formula & symmetry & system & theory & remark & surface energy σ [J/m2] \\
\hline
AlPO4·2H2O & P21/c & (010) surface, ending in H over O and OH & r2SCAN meta-GGA & - & 0.4 \\
Cs$_{3}$AgO & Pm$\bar{3}$m & (100) surface plane & r2SCAN meta-GGA & - & 0.1 \\
CsBeF3 & P212121 & (001) surface, 12.9 Å film & r2SCAN meta-GGA & doubtful: it includes the strain energy of another functional's geometry & 0.1 \\
La$_{3}$CuSnS$_{7}$ & P6$_{3}$ & (0001) surface plane & r2SCAN meta-GGA & may be polar & 0.7 \\
Ca$_{2}$Zn$_{5}$Si & Cmcm & (131) surface plane & r2SCAN meta-GGA & - & 1.0 \\
γ-P$_{3}$N$_{5}$ & - & (100) surface plane & r2SCAN meta-GGA & - & 1.2 \\
Sr$_{2}$InOsO$_{6}$ & P2$_{1}$/c & (010) surface plane, O-terminated, with O beneath & r2SCAN meta-GGA & - & 1.3 \\
Ca2Ir2In & Immm & (001) surface, ending in Ca over Ir2In & r2SCAN meta-GGA & - & 0.9 \\